r2SCAN+rVV10 predicts that BiCrCl6 in R3 has a volume of 26 Å3/atom.
r2SCAN+U fit to orders predicts that CoCrO(AsO4) in C2/c (transition: Néel) has a mean-field Néel temperature T_N from energy mapping of 76 K, a Curie-Weiss temperature from energy mapping of -14 K, a magnon bandwidth W from a fit to the energies of magnetic configurations of 20 meV and a magnon velocity from energy mapping of 3.1 km s⁻¹.
GGA-PBEsol predicts that ordered Sc0.5Ga0.5N in P3m1 has an electron effective mass m* of 0.22 m_e.
PBE+D3(BJ) gives an atomically thin sheet of WSTe in R3m (thickness 1 layer) an energy of cleavage of 0.7 J m⁻².
GGA-PBEsol predicts that GaSc2N3 in P-3m1 has a second-order elastic constant C33 of 431.2 GPa, a second-order elastic constant C44 of 97.80 GPa, a Poisson's ratio (Hill) of 0.270, a polycrystalline longitudinal elastic wave velocity vl of 8.415 km s⁻¹, an aggregate shear-wave velocity VS of 4.727 km s⁻¹ and a Debye temperature ΘD from the average sound velocity of 714.0 K.
SevenNet-l3i5 (machine-learned potential) gives CoMnLa2SiGe in Pmm2 (SL with (m, n) = (1, 1)) a volume of 21 Å3/atom.
PET-MAD-S 1.6 (machine-learned potential) gives AlBPSb in P3m1 a softest optical mode frequency at q = 0 (negative if unstable) of 99.34 cm^-1.
r2SCAN+rVV10 gives NbCsO3 in Amm2 a calculated band gap Eg of 4.0 eV.
r²SCAN predicts that Zn2GaTe3I in Cm has a volumetric mass density of 5.34 g/cm3, a formation energy ΔEcp relative to the most competing phases of 11 meV atom⁻¹ and an E_coh of 2.52 eV per atom.
LDA predicts that 2H-SnS2 in P-3m1 (at 1.5 GPa) has a softest optical mode frequency at q = 0 (negative if unstable) of 210.7 cm^-1.
r2SCAN+U gives MnF4 in I41md a volumetric mass density of 3.81 g/cm3.
HSE predicts that Zn2Ge2As3P in Fmm2 has a calculated band gap Eg of 0.3 eV.